Calculated properties

- Fe4AlSi3 (No. 123): r2SCAN magnetic moment per formula unit 0.00 μB
- RbCrV2O7 (No. 13): r2SCAN net magnetic moment 3.00 μB/formula unit
- MgHgO2 (No. 166): r2SCAN total magnetic moment 0.00 μB/formula unit
- zinc-blende MnTe: revTPSS (remark: other calculations of this phase find no net moment) magnetic moment 5.00 μB/formula unit
- GeTe (P63mc): HSE06+D3 total magnetic moment 0.00 μB/formula unit
- NiAg2Mn2O6 (No. 146): HSE06 (remark: another spin order may be lower) magnetic moment 2.00 μB per formula unit
- KNbO3 (R-3): r2SCAN total magnetic moment per formula unit 0.00 μB
- SrRuO3 (No. 62): HSE06 total spin moment 2.0 μB/formula unit
- UB4O8 (C2/c): r²SCAN+U magnetic moment 2.00 μB per formula unit
- Pb3RuFe2O9 (No. 123): LDA+U (remark: another spin order may be lower) total magnetic moment 8.97 μB/formula unit
- zircon-type YCrO4: BLYP total spin moment per formula unit 1.00 μB
- Cd3SbO4(BO3) (Pna21): r2SCAN total magnetic moment 0.00 μB per formula unit
- Rb3I2Br (No. 71): r²SCAN+rVV10 net magnetic moment 0.00 μB/formula unit
- Be2SiS4 (No. 82): r2SCAN total spin moment 0.00 μB/formula unit
- Sc2HfN2 (No. 166): r2SCAN total magnetic moment 0.00 μB per formula unit
- CoNi3S4 (P-43m): PBEsol magnetic moment per formula unit 1.38 μB
- Sr3Ga2TiO8 (Pc): r2SCAN total spin moment per formula unit 0.00 μB
- Ca3Pd2Ga2 (No. 57): r2SCAN net magnetic moment per f.u. 0.00 μB
- Mn2GeSe4 (No. 65): HSE06 (remark: not the ground state) magnetic moment per formula unit 0.00 μB
- AlB2-type MnB2: SCAN (remark: not the ground state) magnetic moment 2.76 μB/formula unit
- NiAu2Ag3Pd6In3 (No. 8): MS1 (remark: another spin order may be lower) total spin moment 0.77 μB/formula unit
- Li2LaCuAs2 (No. 156): r2SCAN magnetic moment per formula unit 0.00 μB
- CsGaSe2-mC16 (C2/c): r²SCAN+rVV10 total magnetic moment 0.00 μB per formula unit
- MgFeVMo3O14 (No. 1): r²SCAN+U net magnetic moment per f.u. 0.00 μB